Simulation summary

[r2SCAN] GaCd2CuTe4 [Pmn2_1, no. 31]: unit cell volume = 498.5 Å³, number of formula units Z = 2
[r2SCAN] TiHf3O8 [I-42m, no. 121]: unit cell volume = 261.5 Å³, number of formula units Z = 2
[r2SCAN+rVV10] Al2SeO6 [Pnnm, no. 58]: unit cell volume = 167.9 Å³, number of formula units Z = 2
[PBEsol] body-centered cubic Au: unit cell volume (2 atoms) = 34.02 Å³
[HSE06] Au2CsSb [I4_1/amd, no. 141]: unit cell volume = 664.2 Å³, number of formula units Z = 4
[r2SCAN+U+rVV10] Rb7Mn2I11 [C2/c]: unit cell volume = 7424 Å³, number of atoms in the cell = 160, volume per atom = 46.40 Å³
[r2SCAN] CoAgSn2 [P-3m1]: unit cell volume = 78.52 Å³, number of formula units Z = 1, volume per atom = 19.63 Å³
[SevenNet-l3i5 (machine-learned potential)] Cu7Pt2 [P-31m, no. 162]: unit cell volume = 115.1 Å³, number of atoms in the cell = 9, volume per atom = 12.79 Å³
[PBEsol] SrSbP [P4/nmm, no. 129]: unit cell volume = 168.5 Å³, number of atoms in the cell = 6, volume per atom = 28.09 Å³
[optB88-vdW] Mn2CaO4 marokite: unit cell volume (Z = 4) = 306.3 Å³
[HSE06] In3NiLa [I-4m2, no. 119]: unit cell volume (10 atoms) = 238.0 Å³
[r2SCAN+rVV10] AuPt8 [P-3m1, no. 164]: unit cell volume = 138.1 Å³, number of atoms in the cell = 9
[r2SCAN+U+rVV10] FeYF6 [C2/m, no. 12]: unit cell volume (Z = 2) = 208.5 Å³, volume per atom = 13.03 Å³
[r2SCAN] Rb2LiEuCl6 [Fm-3m]: unit cell volume (40 atoms) = 1135 Å³
[SevenNet-l3i5 (machine-learned potential)] KRb3Br3ClF4 [Amm2]: unit cell volume (24 atoms) = 664.7 Å³
[r2SCAN] TbRb3F6 [I4/m, no. 87]: unit cell volume = 419.4 Å³, number of atoms in the cell = 20